At the r2SCAN+D3(BJ) level, Ca4SO3 (Pm-3m, No. 221) (remark: doubtful: it includes the strain energy of another functional's geometry) shows an enthalpy of formation of -2.82 eV per atom.

According to DFT-r2SCAN, NaSbSe2 (R-3m, No. 166) has an ion-clamped dielectric constant of 10.63, a wavenumber of the lowest optical phonon at the Γ point of 48 cm-1, a highest zone-centre vibrational frequency including the LO shift of 206 cm-1 and an average frequency ω_avg of the polar lattice vibrations of 49 cm-1.

At the DFT-r2SCAN level, LaReSi (P4/nmm, No. 129) shows an enthalpy of formation of -0.44 eV per atom.

At the r2SCAN+rVV10 level, SrI2 (Pnnm, No. 58) shows an enthalpy of formation of -1.91 eV per atom. Measurements on SrI2 (orthorhombic, Pbca) find a formation enthalpy of -568 kJ/mol.